First-principles data

- monoclinic CrKP₂Se₇ (C2): r2SCAN+rVV10 Cr NQCC (absolute value) 2.99 MHz, highest NQR transition frequency for Cr 1.52 MHz, electric field gradient (EFG) V_zz at phosphorus nuclei 2.56 ×10²¹ V/m², asymmetry parameter of the electric field gradient at P 0.19
- monoclinic Ru₇Al (P2/m): r2SCAN meta-GGA theoretical density 11.14 g/cc, average nearest-neighbor distance 2.647 angstrom, a-axis length 4.617 angstrom, b lattice parameter 2.702 angstrom, c 8.922 angstrom, β angle of the conventional unit cell 100.4 degrees